Simulation summary

Compound	Space group	Theory	CBM effective mass [m₀]
rhombohedral AgAuF6	R-3, no. 148	GGA-PBEsol	1.06